r2SCAN meta-GGA run on GeSiO4 [P2/c] finished: bulk elastic modulus = 294 GPa
r2SCAN+SOC run on Mo2FeB2 [P4/mbm] finished: orbital moment μ_L of Fe for spins parallel to the c axis = 0.056 Bohr magnetons, orbital moment of Fe for a-axis magnetisation = 0.053 Bohr magnetons
r2SCAN meta-GGA run on Mo-Pd-Au compound MoPd9Au2 [P4/mmm, No. 123] finished: bulk modulus B = 186 GPa
r2SCAN+SOC run on BaBiSe3 (barium bismuth selenide) [C2/m, No. 12] finished: spin-splitting energy ΔE (VB) = 0.00 meV, valence-band linear Rashba/Dresselhaus spin-splitting coefficient = 0.00 eV Å, spin-splitting energy ΔE (CB) = 0.00 meV, k-linear conduction-band spin-splitting coefficient = 0.00 eV Å
r2SCAN+SOC run on Ca3Te2Se [Immm, No. 71] finished: relaxation-time-normalized electrical conductivity of the undoped crystal at 900 K = 0.00014 ×10¹⁸ per Ω m s
r2SCAN meta-GGA run on Ta-Sn-Bi compound Ta12Sn3Bi [Pmmm, No. 47] finished: Fermi-level DOS projected onto Ta 5d orbitals (per eV per Ta atom) = 1.13, Fermi-level DOS projected onto Sn 5s orbitals (per eV per Sn atom) = 0.017, Fermi-level DOS projected onto Sn 5p orbitals (per eV per Sn atom) = 0.16, Fermi-level DOS projected onto Bi 6s orbitals (per eV per Bi atom) = 0.012, Fermi-level DOS projected onto Bi 6p orbitals (per eV per Bi atom) = 0.093
r2SCAN meta-GGA run on double perovskite Ba2CaWO6 [Fm-3m, No. 225] finished: lowest Γ-point phonon frequency excluding acoustic modes (imaginary reported as negative) = -75.96 cm-1, one-third of the trace of the high-frequency dielectric tensor = 4.174, long-wavelength index of refraction (isotropic average) = 2.043, extraordinary minus ordinary refractive index = 0.000
r2SCAN+rVV10 run on La3ZnN (lanthanum zinc nitride) [R-3c, No. 167] finished: Fermi-level DOS projected onto La 5d orbitals (per eV per La atom) = 0.35, Fermi-level DOS projected onto La 4f orbitals (per eV per La atom) = 0.031, Fermi-level DOS projected onto Zn 3d orbitals (per eV per Zn atom) = 0.005, Fermi-level DOS projected onto N 2p orbitals (per eV per N atom) = 0.018